ZrSb in P63/mmc by r²SCAN -> net magnetic moment per f.u. 0.00 μ_B
Ba2LuNbO6 in Fm-3m by r²SCAN -> total spin moment per formula unit 0.00 μB